tetragonal MgZrN2 in I-42d by r2SCAN => total magnetic moment per formula unit 0.00 μB
monoclinic MnFeSe2F2 in Pm by r2SCAN-L (remark: another spin order may be lower) => total magnetic moment 7.34 μB per formula unit
spinel CoFe2O4 in Fd-3m by PBEsol (remark: doubtful: two programs disagree under PBEsol) => total magnetic moment 5.00 μB/formula unit
LaZrTaO6 in P312 by PBE0 => net magnetic moment 0.00 μB per formula unit
Si2B11O10S7 in P3 by r2SCAN+rVV10 => magnetic moment 0.00 μB/formula unit
trigonal KBeVO4 in P-3m1 by r2SCAN+rVV10 => magnetic moment per formula unit 0.00 μB
orthorhombic Cs2TlTaS4 in Aem2 by r2SCAN+rVV10 => net moment 0.00 μB/formula unit
orthorhombic MgAl2SiO6 in Cmcm by r2SCAN => total magnetic moment per formula unit 0.00 μB
monoclinic Rb3Ac2USe6 in C2/m by r2SCAN+rVV10 => total magnetic moment per formula unit 3.0 μB
orthorhombic Rb2NaZnBi2 in Ibam by r2SCAN+rVV10 => total spin moment 0.69 μB/formula unit
WMn2GaB4 in Pmmm by r2SCAN (remark: another spin order may be lower) => magnetic moment 3.99 μB/formula unit
tetragonal RbKCuBr4 in I-4m2 by PBEsol (remark: another spin order may be lower) => total magnetic moment 0.99 μB per formula unit
monoclinic Fe(PO4)F in C2/c by r2SCAN+U => total spin moment 0.00 μB/formula unit
orthorhombic HoTi2Al in Pbcm by r2SCAN (remark: 4f moments left out; the magnetic order is undecided) => total spin moment per formula unit 0.00 μB
AgRuO4 in I41/a by r2SCAN => net magnetic moment 0.00 μB per formula unit
orthorhombic vanadium diselenide (VSe2) in Cmcm by HSE06+D3(BJ) (remark: another spin order may be lower) => net magnetic moment 1.00 μB/formula unit
Mg2Te3O8 in C2/c by r2SCAN => total magnetic moment per formula unit 0.00 μB
monoclinic CdS2O3·2H2O in P21/c by r2SCAN+D4 => net moment per formula unit 0.00 μB
RbBe2(BO3)F2 in R32 by r2SCAN => total spin moment 0.00 μB per formula unit
Cs2Mn2AsN in P4mm by r2SCAN => magnetic moment per formula unit 0.00 μB
monoclinic Zr4VN in C2/c by r2SCAN => total magnetic moment per formula unit 0.00 μB
Cr7C3 in Pnma by r2SCAN-L => total spin moment 0.00 μB per formula unit
tetragonal TiSi2O6 in P43212 by r2SCAN => net magnetic moment 0.00 μB per formula unit
monoclinic MnGeO2 in C2/m by LDA (remark: another spin order may be lower) => total magnetic moment per formula unit 4.71 μB